DFT (r2SCAN) gives Cu2ZnSiSe4 in I-42m (remark: signs depend on the cell's orientation) a second-harmonic coefficient (d14) of -30.8 pm/V.